{"formula": "CoSn2 (100)/ZnO (10-10)", "xc": "r2SCAN+rVV10 with HSE06 band edges", "remark": "this method failed a lab check: a barrier's change between two metals on one substrate", "n-type SBH [eV]": 0.00339, "p-type SBH [eV]": 2.52}
{"formula": "Cs2NiH6", "sg": "Fm-3m", "xc": "r2SCAN shifted to the HSE06 gap", "direct absorption onset at α = 10 μm⁻¹ [eV]": 4.98, "589 nm absorption coefficient due to k-conserving transitions [per μm]": 0.00, "ideal solar cell efficiency for a 0.5 μm thick absorber with direct absorption only [%]": 0.0}
{"formula": "amorphous Ga28Ge6Te21Se45", "xc": "r2SCAN+rVV10", "remark": "a learned potential made the glass", "density ρ [g/cc]": 4.910, "Young modulus [GPa]": 28.309, "average atomic coordination": 2.993, "mean bond distance [Å]": 2.509, "formation energy [eV per atom]": -0.388}
{"formula": "tetragonal Ir2SrGeAs", "sg": "I4mm, #107", "xc": "r2SCAN meta-GGA", "interband part of Im ε(ω) at a photon energy of 3 eV": 12, "interband part of Im ε(ω) at a photon energy of 5 eV": 7.5}
{"formula": "orthorhombic yttrium scandate", "sg": "Imma, #74", "case": "at 15 GPa", "xc": "GGA-PBEsol", "lowest Γ-point phonon frequency excluding acoustic modes (imaginary reported as negative) [cm⁻¹]": -126.9, "mean high-frequency relative permittivity": 4.817, "mean long-wavelength refractive index": 2.195}
{"formula": "orthorhombic SnPb3SSe3", "sg": "Amm2, #38", "xc": "HSE06 hybrid DFT", "theoretical max. energy gap near EF [eV]": 0.404, "theoretical HOMO-LUMO gap [eV]": 0.404}
{"formula": "monoclinic Sr2GeP2", "sg": "P2_1/c, #14", "xc": "r2SCAN+rVV10 and r2SCAN", "average ħω_LO [meV]": 29}
{"formula": "I41/amd Sn(100) on I4/mmm Bi2O2Se(101)", "xc": "r2SCAN+rVV10", "shortest film–substrate distance [Å]": 2.15}
{"formula": "monoclinic SnZn6Mg47N36", "sg": "Cm, #8", "xc": "r2SCAN meta-GGA", "magnetic moment [μB/atom]": 0.00}
{"formula": "rhombohedral Zn3Mg5O8", "sg": "R-3m, #166", "case": "Cu on the Mg site (site 2 of 3), 6.67% Cu", "xc": "CAM-B3LYP", "total magnetization of the cell [μB]": 1, "maximum atom-resolved spin moment [μB]": 0.773}
{"formula": "monoclinic C8H4N8Tl2", "sg": "C2/c, #15", "xc": "r2SCAN+rVV10", "mean net atomic charge of Tl from Bader analysis [e]": 0.78, "mean net atomic charge of C from Bader analysis [e]": 0.24, "mean net atomic charge of N from Bader analysis [e]": -0.47, "mean net atomic charge of H from Bader analysis [e]": 0.07}
{"formula": "orthorhombic Be4PoTe3", "sg": "Pmn2_1, #31", "xc": "HSE06+D3", "ΔHf [eV per atom]": -0.36}
{"formula": "orthorhombic Rh2FeCr", "sg": "Pmmm, #47", "xc": "r2SCAN meta-GGA", "remark": "metallic, and in good metals electrons carry most of the heat", "bulk-to-shear modulus ratio": 1.76, "longitudinal wave speed cL [km/s]": 6.05, "transverse sound velocity [km/s]": 3.44, "average speed of sound [km/s]": 3.82, "Debye temp. [K]": 481, "minimum lattice thermal conductivity κ_min [W/(m·K)]": 1.3}
{"formula": "hexagonal KBC", "sg": "P-6m2, #187", "xc": "PET-OMAD-S (machine-learned potential)", "lowest Γ-point phonon frequency excluding acoustic modes (imaginary reported as negative) [cm⁻¹]": 199.8}
{"formula": "orthorhombic Ga2BrCl", "sg": "Amm2, #38", "xc": "r2SCAN+D3(BJ)", "remark": "doubtful: it relaxed to a cell whose proportions differ from the given one's by over 8%", "mean atomic volume [A^3/atom]": 27.4}
{"formula": "rhombohedral NiMn3Hf2", "sg": "R-3m, #166", "xc": "r2SCAN + SOC", "orbital moment per Ni atom (M ∥ c) [μB]": 0.054, "Ni orbital moment for magnetization along the a axis [μB]": 0.045}